Computed values

| formula | space group | method | result |
|---|---|---|---|
| Y2Sc4C3Bi3 | C2/c | r2SCAN | energy above the hull (EAH) 77 meV atom⁻¹; cohesive energy 5.26 eV/atom; density of states at the Fermi energy 0.31 per eV per atom; bare electronic specific heat coefficient γ 8.8 mJ/(mol K²); crystal density 7.02 g/cm3; formation energy E_f calculated with spin–orbit coupling (SOC) -0.743 eV/atom |
| La₂Rh₅Cu₂In | P4/mbm | r2SCAN | energy above the hull (EAH) 66 meV atom⁻¹; cohesive energy 5.00 eV/atom; density of states at the Fermi energy 0.77 per eV per atom; bare electronic specific heat coefficient γ 18.1 mJ/(mol K²); crystal density 9.88 g/cm3 |
| Ba2Pt6InAl | R-3m | r2SCAN | energy above the hull (EAH) 80 meV atom⁻¹; cohesive energy 5.20 eV/atom; density of states at the Fermi energy 0.19 per eV per atom; bare electronic specific heat coefficient γ 4.5 mJ/(mol K²); crystal density 11.44 g/cm3; formation energy E_f calculated with spin–orbit coupling (SOC) -0.748 eV/atom |
| CrNi2Pt | I-4m2 | r2SCAN | energy above the hull (EAH) 76 meV atom⁻¹; cohesive energy 4.78 eV/atom; density of states at the Fermi energy 0.96 per eV per atom; bare electronic specific heat coefficient γ 9.08 mJ/(mol K²); crystal density 12.3 g/cm3; formation energy E_f calculated with spin–orbit coupling (SOC) -0.163 eV/atom |
| MnRh₆Zn | P4/mmm | r2SCAN | energy above the hull (EAH) 54 meV atom⁻¹; cohesive energy 4.85 eV/atom; density of states at the Fermi energy 1.03 per eV per atom; bare electronic specific heat coefficient γ 19.36 mJ/(mol K²); crystal density 11.21 g/cm3 |
| YScSbSe | R3m | r2SCAN+rVV10 | energy above the hull (EAH) 104 meV atom⁻¹; cohesive energy 5.05 eV/atom; density of states at the Fermi energy 0.46 per eV per atom; bare electronic specific heat coefficient γ 4.36 mJ/(mol K²); crystal density 5.61 g/cm3; formation energy E_f calculated with spin–orbit coupling (SOC) -1.535 eV/atom |
| Ru₂PtAl₃ | P4/mmm | r2SCAN | energy above the hull (EAH) 51 meV atom⁻¹; cohesive energy 5.74 eV/atom; density of states at the Fermi energy 0.38 per eV per atom; bare electronic specific heat coefficient γ 5.34 mJ/(mol K²); crystal density 9.77 g/cm3; formation energy E_f calculated with spin–orbit coupling (SOC) -0.885 eV/atom |
| La₅TeS₄ | Immm | r2SCAN+rVV10 | energy above the hull (EAH) 53 meV atom⁻¹; cohesive energy 5.88 eV/atom; density of states at the Fermi energy 0.57 per eV per atom; bare electronic specific heat coefficient γ 13.3 mJ/(mol K²); crystal density 5.86 g/cm3; formation energy E_f calculated with spin–orbit coupling (SOC) -2.287 eV/atom |
| CsCuI₂Cl₆ | P1̄ | r2SCAN+rVV10 | energy above the hull (EAH) 76 meV atom⁻¹; cohesive energy 2.40 eV/atom; density of states at the Fermi energy 0.33 per eV per atom; bare electronic specific heat coefficient γ 7.7 mJ/(mol K²); crystal density 3.59 g/cm3; formation energy E_f calculated with spin–orbit coupling (SOC) -0.833 eV/atom |
| Sr₅AuAs₂O | Cmc2₁ | r2SCAN+rVV10 | energy above the hull (EAH) 109 meV atom⁻¹; cohesive energy 4.03 eV/atom; density of states at the Fermi energy 0.32 per eV per atom; bare electronic specific heat coefficient γ 6.66 mJ/(mol K²); crystal density 5.40 g/cm3; formation energy E_f calculated with spin–orbit coupling (SOC) -1.530 eV/atom |
| WMoB | Fmmm | r2SCAN | energy above the hull (EAH) 49 meV atom⁻¹; cohesive energy 6.90 eV/atom; density of states at the Fermi energy 0.61 per eV per atom; bare electronic specific heat coefficient γ 4.35 mJ/(mol K²); crystal density 13.18 g/cm3; formation energy E_f calculated with spin–orbit coupling (SOC) -0.294 eV/atom |
| Ca₂PtGe₂ | P4/mbm | r2SCAN | energy above the hull (EAH) 63 meV atom⁻¹; cohesive energy 4.36 eV/atom; density of states at the Fermi energy 0.23 per eV per atom; bare electronic specific heat coefficient γ 2.75 mJ/(mol K²); crystal density 6.71 g/cm3; formation energy E_f calculated with spin–orbit coupling (SOC) -0.826 eV/atom |
| Pd₂AgAs | P4/mmm | r2SCAN | energy above the hull (EAH) 112 meV atom⁻¹; cohesive energy 3.65 eV/atom; density of states at the Fermi energy 0.34 per eV per atom; bare electronic specific heat coefficient γ 3.20 mJ/(mol K²); crystal density 10.27 g/cm3 |
| Mn₃Cr₃Se₈ | R3̄m | r2SCAN | energy above the hull (EAH) 13 meV atom⁻¹; cohesive energy 3.75 eV/atom; density of states at the Fermi energy 0.18 per eV per atom; bare electronic specific heat coefficient γ 6.0 mJ/(mol K²); crystal density 5.17 g/cm3 |
| CaFeN₃ | Cmcm | r2SCAN | energy above the hull (EAH) 101 meV atom⁻¹; cohesive energy 4.66 eV/atom; density of states at the Fermi energy 0.07 per eV per atom; bare electronic specific heat coefficient γ 0.80 mJ/(mol K²); crystal density 3.60 g/cm3 |
| In₃Ga₈Al₃ | Immm | r2SCAN | energy above the hull (EAH) 78 meV atom⁻¹; cohesive energy 2.83 eV/atom; density of states at the Fermi energy 0.33 per eV per atom; bare electronic specific heat coefficient γ 10.9 mJ/(mol K²); crystal density 5.96 g/cm3 |
| Hf₄TaN₄ | I4/m | r2SCAN | energy above the hull (EAH) 74 meV atom⁻¹; cohesive energy 7.47 eV/atom; density of states at the Fermi energy 0.27 per eV per atom; bare electronic specific heat coefficient γ 5.76 mJ/(mol K²); crystal density 14.04 g/cm3; formation energy E_f calculated with spin–orbit coupling (SOC) -1.628 eV/atom |
| LaMnCoSi₂ | I4̄m2 | r2SCAN | energy above the hull (EAH) 27 meV atom⁻¹; cohesive energy 4.86 eV/atom; density of states at the Fermi energy 0.17 per eV per atom; bare electronic specific heat coefficient γ 2.00 mJ/(mol K²); crystal density 5.96 g/cm3 |
| Fe3NiRh4 | Pmmm | r2SCAN | energy above the hull (EAH) 11 meV atom⁻¹; cohesive energy 5.22 eV/atom; density of states at the Fermi energy 0.63 per eV per atom; bare electronic specific heat coefficient γ 11.76 mJ/(mol K²); crystal density 10.03 g/cm3 |
| NbNi₄Au | F4̄3m | r2SCAN | energy above the hull (EAH) 0.0 meV atom⁻¹; cohesive energy 4.97 eV/atom; density of states at the Fermi energy 0.60 per eV per atom; bare electronic specific heat coefficient γ 8.46 mJ/(mol K²); crystal density 11.68 g/cm3; formation energy E_f calculated with spin–orbit coupling (SOC) -0.235 eV/atom |
| Y₁₂Ni₆Ga | Im3̄ | r2SCAN | energy above the hull (EAH) 6 meV atom⁻¹; cohesive energy 4.55 eV/atom; density of states at the Fermi energy 0.90 per eV per atom; bare electronic specific heat coefficient γ 40.5 mJ/(mol K²); crystal density 5.46 g/cm3 |
| Ni₄CuZn | Cmmm | r2SCAN | energy above the hull (EAH) 35 meV atom⁻¹; cohesive energy 4.05 eV/atom; density of states at the Fermi energy 1.24 per eV per atom; bare electronic specific heat coefficient γ 17.58 mJ/(mol K²); crystal density 9.14 g/cm3 |
| Pd₃Ag₂Sb₂ | R3̄m | r2SCAN | energy above the hull (EAH) 56 meV atom⁻¹; cohesive energy 3.56 eV/atom; density of states at the Fermi energy 0.21 per eV per atom; bare electronic specific heat coefficient γ 3.43 mJ/(mol K²); crystal density 10.12 g/cm3; formation energy E_f calculated with spin–orbit coupling (SOC) -0.250 eV/atom |
| Sc₂ZrO | Cmmm | r2SCAN | energy above the hull (EAH) 89 meV atom⁻¹; cohesive energy 5.67 eV/atom; density of states at the Fermi energy 0.78 per eV per atom; bare electronic specific heat coefficient γ 7.36 mJ/(mol K²); crystal density 4.58 g/cm3 |
| GdNiGe2 | Cmcm | r2SCAN | energy above the hull (EAH) 0.0 meV atom⁻¹; cohesive energy 4.85 eV/atom; density of states at the Fermi energy 0.40 per eV per atom; bare electronic specific heat coefficient γ 3.76 mJ/(mol K²); crystal density 8.41 g/cm3 |
| Ti₂RuIr | P4/mmm | r2SCAN | energy above the hull (EAH) 31 meV atom⁻¹; cohesive energy 6.57 eV/atom; density of states at the Fermi energy 0.67 per eV per atom; bare electronic specific heat coefficient γ 6.28 mJ/(mol K²); crystal density 11.04 g/cm3; formation energy E_f calculated with spin–orbit coupling (SOC) -0.868 eV/atom |
| V₄W₃Ru | Pmmm | r2SCAN | energy above the hull (EAH) 21 meV atom⁻¹; cohesive energy 6.31 eV/atom; density of states at the Fermi energy 0.43 per eV per atom; bare electronic specific heat coefficient γ 8.08 mJ/(mol K²); crystal density 12.57 g/cm3; formation energy E_f calculated with spin–orbit coupling (SOC) -0.184 eV/atom |
| Ti₃Bi | P2₁/m | r2SCAN | energy above the hull (EAH) 31 meV atom⁻¹; cohesive energy 4.24 eV/atom; density of states at the Fermi energy 1.02 per eV per atom; bare electronic specific heat coefficient γ 9.60 mJ/(mol K²); crystal density 7.74 g/cm3; formation energy E_f calculated with spin–orbit coupling (SOC) -0.126 eV/atom |
| ZrNiRhZn | F4̄3m | r2SCAN | energy above the hull (EAH) 79 meV atom⁻¹; cohesive energy 4.88 eV/atom; density of states at the Fermi energy 0.70 per eV per atom; bare electronic specific heat coefficient γ 6.60 mJ/(mol K²); crystal density 8.97 g/cm3 |
| Sr₂CaPd₃As₄ | P4̄m2 | r2SCAN | energy above the hull (EAH) 100 meV atom⁻¹; cohesive energy 3.86 eV/atom; density of states at the Fermi energy 0.39 per eV per atom; bare electronic specific heat coefficient γ 9.1 mJ/(mol K²); crystal density 6.34 g/cm3 |
| MoNi4Pd | F-43m | r2SCAN | energy above the hull (EAH) 24 meV atom⁻¹; cohesive energy 4.75 eV/atom; density of states at the Fermi energy 0.79 per eV per atom; bare electronic specific heat coefficient γ 11.22 mJ/(mol K²); crystal density 10.22 g/cm3 |
| Ca₂NiIrN₂ | Pmmm | r2SCAN | energy above the hull (EAH) 28 meV atom⁻¹; cohesive energy 5.01 eV/atom; density of states at the Fermi energy 0.38 per eV per atom; bare electronic specific heat coefficient γ 5.40 mJ/(mol K²); crystal density 6.37 g/cm3; formation energy E_f calculated with spin–orbit coupling (SOC) -0.746 eV/atom |